Calculated properties

compound & space group & system & theory & remark & result \\
\hline
weberite-type La$_3$O$_7$Ta & - & - & HSE06 hybrid DFT & - & mean atomic volume 15 Å³/atom \\
Al$_3$Mn$_4$Ti & P4/mmm & - & r2SCAN meta-GGA & - & CIELAB lightness 76; CIELAB a* (+ red, − green) 0.00; colour coordinate b* 4; chroma (C*$_{ab}$) 4 \\
Fe$_3$Pd & P4/mmm & - & r2SCAN meta-GGA & - & theoretical energy band gap 0.0 eV \\
Cl$_5$FeTl & P$\bar{1}$ & - & r²SCAN+U+rVV10 & - & occupation n_6s per Tl atom 1.5; occupied Tl 6s band centre relative to the VBM -3.69 eV; occupation n_6p per Tl atom 1.0; occupation n_3d per Fe atom 5.8; occupied Fe 3d band centre relative to the VBM -5.36 eV; occupation n_3p per Cl atom 5.5 \\
CaNi$_5$ & Imma & - & r2SCAN meta-GGA & - & mean atomic volume 13 Å³/atom \\
Zn2TiO4 & P4322 & Zn migration by the vacancy mechanism, charge: 2, path: the easiest & HSE06 on a learned potential's paths & - & migration barrier E$_m$ 0.18 eV \\
La$_2$O$_4$Sr & Pnma & - & HSE06 hybrid DFT & - & theoretical minimum vertical gap between the valence and conduction bands 4.85 eV; density ρ 6.08 g/cm3; formation energy ΔE$_{cp}$ relative to the most competing phases 59 meV/atom \\
Fe2Te3S & Pm & - & r2SCAN meta-GGA & metallic, and in good metals electrons carry most of the heat & B/G ratio 1.66; longitudinal elastic wave velocity (v$_l$) 3.47 km s⁻¹; S-wave velocity V$_S$ 2.01 km s⁻¹; v$_m$ 2.23 km s⁻¹; characteristic Debye temperature Θ 232 K; κ$_{min}$ 0.51 W m-1 K-1 \\
NbN(100)/single-layer MoTe$_2$ & - & - & r²SCAN+rVV10 & - & vertical distance between the monolayer and the surface 2.939 Å; work function Φ of the contact 3.130 eV; change in vacuum level upon adsorption of the 2D material 0.801 eV \\
Mn$_3$O$_{12}$SnTi$_2$ & Cmm2 & - & r²SCANh & - & mean atomic volume 10 Å³/atom \\
ordered Ti$_{1.5}$Zr$_{0.5}$BiP & P$\bar{6}$m2 & P = 10 GPa & HSE06 hybrid DFT & - & theoretical energy band gap 0.0 eV \\
La2Au3As3 & P63/mcm & - & r²SCAN+rVV10 & - & average QTAIM atomic volume of La 21.4 Å^3; average QTAIM atomic volume of Au 27.2 Å^3; average QTAIM atomic volume of As 26.2 Å^3 \\
Au$_2$In$_2$Ni$_3$ & R$\bar{3}$m & - & r2SCAN meta-GGA & - & occupation n_5p per In atom 2.4; band center ε_5p − E$_F$ of occupied In states -3.87 eV \\
CaCuZn & C2/m & - & r2SCAN meta-GGA & - & spectral width of the hyperbolic regime 0.00 eV; average interband contribution to Im(ε) in the 800–2500 nm range 36 \\
HgBeS2 & I-42d & at 600 K & r2SCAN meta-GGA & - & median mean free path of heat-carrying phonons 4.8 nm; v$_{median}$ of heat-carrying phonons 2.0 km s⁻¹; median heat-carrier lifetime 3.8 ps \\
ScY$_2$Zn$_2$ & P4/mbm & - & r2SCAN meta-GGA & - & Drude plasma frequency 2.49 eV; rms Fermi velocity ⟨v_F²⟩^(1/2) 2.62 ×10⁵ m/s; resistivity–mean free path product (ρλ) 23.1 ×10⁻¹⁶ Ω m²; lowest plasma frequency ω$_p$ 1.42 eV; largest principal plasma frequency 3.83 eV; ρ$_{0λ}$ along the best axis 10.7 ×10⁻¹⁶ Ω m² \\
SrCaTi2Ge2O10 & P21 & at 300 K & r2SCAN meta-GGA & - & κ$_L$ ∥ a (within one 100 nm grain) 2.8 W m-1 K-1; intragranular κ$_{lat}$ along the b axis (grain size 100 nm) 2.5 W m-1 K-1; κ$_L$ ∥ c (within one 100 nm grain) 2.6 W m-1 K-1 \\
AgBaTe$_3$Y & Cmcm & nitrogen dopant on a tellurium site ($\mathrm{N_{Te}}$), Wyckoff position 4c at (0, 0.08, 0.25), growth conditions giving the defect its lowest formation energy & r²SCAN+rVV10 with HSE06 band edges & - & defect formation energy at the valence band maximum (q = 0) 2.97 eV; defect formation energy at the valence band maximum (q = -1) 2.99 eV \\
V4Cr3Ru & Pmmm & - & r2SCAN meta-GGA & - & logarithmic derivative of the magnetic moment with respect to volume 4.79; inverse volume compressibility 156 GPa \\
AcSb & Fm$\bar{3}$m & - & HSE06 hybrid DFT & without spin-orbit coupling & theoretical energy band gap 0.1 eV \\
wurtzite GaN & P6$_3$mc & gallium–scandium defect pair ($\mathrm{Ga_{i}}$–$\mathrm{Sc_{Ga}}$) & HSE06 hybrid DFT & the host may rearrange around Sc_Ga–Ga_i(0); the host may rearrange around Sc_Ga–Ga_i(-1) & metastable trap level E$_t$ − E$_v$ (1-/0) 2.79 eV; metastable trap depth E$_c$ − E$_t$ (1-/0) 0.41 eV \\
Mn2Fe7 & P-3m1 & - & r2SCAN meta-GGA & - & shear modulus of elasticity 51 GPa \\
Y6IrZn5 & Cmmm & - & r2SCAN meta-GGA & - & density of states at the Fermi level 0.61 per eV per atom \\
AgCuIn$_2$Se$_4$ & I$\bar{4}$ & (001) surface, terminated by half a layer of Se over AgIn, from the bulk band edges & HSE06 hybrid DFT & - & conduction band minimum below the vacuum level 4.3 eV \\